{"compound": "FePt6Cd", "space_group": "P4/mmm", "method": "rMS-RPBEl", "density of states within about 0.2 eV of the Fermi energy [states/eV per atom]": 0.733, "spin polarisation of the electronic states near the Fermi level [%]": 7.24, "largest on-site spin moment [μ_B]": 3.410}
{"compound": "simple cubic barium bismuth oxide", "system": "P = 2 GPa", "method": "LAK", "density of states within about 0.2 eV of the Fermi energy [states/eV per atom]": 0.152}
{"compound": "LaY2Sc2", "space_group": "P4/mbm", "system": "(100) surface, 9.1 Å film", "method": "GGA-PBEsol", "density of states within about 0.2 eV of the Fermi energy [states/eV per atom]": 1.877}
{"compound": "VN₂S₆", "space_group": "R3", "method": "PBEsol+SOC", "density of states within about 0.2 eV of the Fermi energy [states/eV per atom]": 0.415}